Simulation summary

- tetragonal LiCaSb (space group P4/nmm): PET-OMat-S+D3(BJ) (machine-learned potential) unit-cell volume 142.2 Å³, number of formula units Z 2, volume per atom 23.70 Å³